Computed values

r2SCAN+rVV10 predicts that the Bi₃AgTe₅ (01-13) surface in P3m1 has an E_surf of 0.4 J m⁻².
r2SCAN predicts that the CsScRuC₆N₆ (210) surface in F-43m (remark: perhaps lowered by a distortion) has an E_surf of 0.8 J m⁻².